According to r²SCAN+rVV10, Hg2ZnSe3 (Cc) has an E_above_hull of 23 meV atom⁻¹, an atomization energy per atom of 2.30 eV per atom, a density of states at the Fermi level of 0.002 per eV per atom, a bare electronic specific heat coefficient γ of 0.030 mJ/(mol K²), a theoretical density of 7.33 g cm⁻³ and a formation energy E_f calculated with spin–orbit coupling (SOC) of -0.431 eV per atom.

According to r²SCAN, RhYSr2O6 (P21/c) has an E_above_hull of 0.0 meV atom⁻¹, an atomization energy per atom of 5.56 eV per atom, a density of states at the Fermi level of 0.36 per eV per atom, a bare electronic specific heat coefficient γ of 8.5 mJ/(mol K²) and a theoretical density of 5.65 g cm⁻³.

According to r²SCAN, ZnBa2Si2 (C2/m) has an E_above_hull of 71 meV atom⁻¹, an atomization energy per atom of 3.40 eV per atom, a density of states at the Fermi level of 0.53 per eV per atom, a bare electronic specific heat coefficient γ of 6.20 mJ/(mol K²) and a theoretical density of 4.62 g cm⁻³.

According to r²SCAN, stoichiometric Ni2In3 has a relative formation volume of -11.88 %, a formation energy (E_form) of -107.50 kJ/mol, an energy above competing phases of -9.85 kJ/mol, a Young's modulus of 142.900 GPa, a bulk elastic modulus of 109.1 GPa and a shear modulus G of 55.7 GPa.

According to r²SCAN, Pd6NbTa (Pmm2) has an E_above_hull of 6 meV atom⁻¹, an atomization energy per atom of 5.33 eV per atom, a density of states at the Fermi level of 0.51 per eV per atom, a bare electronic specific heat coefficient γ of 9.60 mJ/(mol K²), a theoretical density of 12.41 g cm⁻³ and a formation energy E_f calculated with spin–orbit coupling (SOC) of -0.455 eV per atom.

At the r²SCAN+rVV10 level, Bi3HfLa (Pbcm) shows an E_above_hull of 23 meV atom⁻¹, an atomization energy per atom of 4.37 eV per atom, a density of states at the Fermi level of 0.40 per eV per atom, a bare electronic specific heat coefficient γ of 4.70 mJ/(mol K²), a theoretical density of 10.42 g cm⁻³ and a formation energy E_f calculated with spin–orbit coupling (SOC) of -0.649 eV per atom.

At the r²SCAN level, GaAuTi (Cmcm) shows an E_above_hull of 69 meV atom⁻¹, an atomization energy per atom of 4.07 eV per atom, a density of states at the Fermi level of 0.38 per eV per atom, a bare electronic specific heat coefficient γ of 2.64 mJ/(mol K²), a theoretical density of 10.66 g cm⁻³ and a formation energy E_f calculated with spin–orbit coupling (SOC) of -0.436 eV per atom.

At the r²SCAN level, Ni4GaSb12 (Im-3) shows an E_above_hull of 83 meV atom⁻¹, an atomization energy per atom of 3.14 eV per atom, a density of states at the Fermi level of 0.55 per eV per atom, a bare electronic specific heat coefficient γ of 21.9 mJ/(mol K²), a theoretical density of 7.47 g cm⁻³ and a formation energy E_f calculated with spin–orbit coupling (SOC) of -0.077 eV per atom.

According to r²SCAN, In2Cu9Y (R-3m) has an E_above_hull of 16 meV atom⁻¹, an atomization energy per atom of 3.81 eV per atom, a density of states at the Fermi level of 0.40 per eV per atom, a bare electronic specific heat coefficient γ of 11.3 mJ/(mol K²) and a theoretical density of 8.52 g cm⁻³.

At the r²SCAN level, Ga16Co3Sm4 (P4/mmm) shows an E_above_hull of 0.0 meV atom⁻¹, a density of states at the Fermi level of 0.17 per eV per atom, a bare electronic specific heat coefficient γ of 9.0 mJ/(mol K²) and a theoretical density of 7.78 g cm⁻³.

At the PBEsol+DMFT level, AgPd (Fddd) shows a γ of 1.302 mJ/(mol K²).

According to r²SCAN, ZnY3N (Pm-3m) has an E_above_hull of 54 meV atom⁻¹, an atomization energy per atom of 4.65 eV per atom, a density of states at the Fermi level of 0.47 per eV per atom, a bare electronic specific heat coefficient γ of 5.50 mJ/(mol K²) and a theoretical density of 5.31 g cm⁻³.

At the PBEsol+DMFT level, CoPtAs (P4/nmm) (on the lattice of CoNiAs) shows a γ of 2.562 mJ/(mol K²).

According to r²SCAN, AlZn2LaSi (Imm2) has an E_above_hull of 3 meV atom⁻¹, an atomization energy per atom of 3.53 eV per atom, a density of states at the Fermi level of 0.24 per eV per atom, a bare electronic specific heat coefficient γ of 2.85 mJ/(mol K²) and a theoretical density of 5.66 g cm⁻³.

According to PBEsol+DMFT, AlTi2C MAX phase (P63/mmc) has a γ of 3.384 mJ/(mol K²). Experimentally, it has a Sommerfeld coefficient of 4.6 mJ/(mol K²) (MAX phase, low-temperature heat capacity).

At the PET-OMAD-S (machine-learned potential) level, MgCdSi2P4 (I-4) shows a min. optical phonon freq. at Γ (imag. as negative) of 79.12 1/cm, a coefficient of linear expansion at 300 K averaged over the three principal axes of 4.853 ×10⁻⁶ K⁻¹, an average Grüneisen parameter at 300 K of 0.668, a constant-pressure heat capacity at 300 K of 169.60 J/(mol K) and an entropy S at T = 298.15 K of 200.48 J/(mol K).